| crystal | space group | case | functional | remark | result |
|---|---|---|---|---|---|
| Tl2Se3 | C2/c | holes | r²SCAN + spin-orbit coupling | The undoped crystal's own electrons and holes change the coefficient by 10 μV/K or more up to 10¹⁸ per cm³ at 600 K and up to 10¹⁹ at 900 K, and the second set's often at heavier doping and lower temperature too. Those values, of which some even have their sign reversed, hang on the gap, and on giving electrons and holes the same relaxation time. r2SCAN usually makes a gap too narrow. HSE06 gives these bands a gap of 0.97 eV | maximum S²σ/τ at 300 K for abs(S) ≥ 100 μV/K 10 ×10¹⁰ W/(m K² s) |
| PbF2 | Fm-3m | electrons | HSE06 + spin-orbit coupling | - | (PF/τ)_max (300 K) 15 ×10¹⁰ W/(m K² s); (PF/τ)_max (600 K) 39 ×10¹⁰ W/(m K² s); (PF/τ)_max (900 K) 65 ×10¹⁰ W/(m K² s) |
| HgSO4 | Pmn21, #31 | positive charge carriers (holes) | HSE06 + spin-orbit coupling | - | (PF/τ)_max (300 K) 30 ×10¹⁰ W/(m K² s); (PF/τ)_max (600 K) 61 ×10¹⁰ W/(m K² s); (PF/τ)_max (900 K) 80 ×10¹⁰ W/(m K² s) |
| InAsO3 | R3m, #160 | negative charge carriers (e⁻) | r²SCAN + spin-orbit coupling | - | (PF/τ)_max (300 K) 2.9 ×10¹⁰ W/(m K² s); (PF/τ)_max (600 K) 8.0 ×10¹⁰ W/(m K² s); (PF/τ)_max (900 K) 14 ×10¹⁰ W/(m K² s) |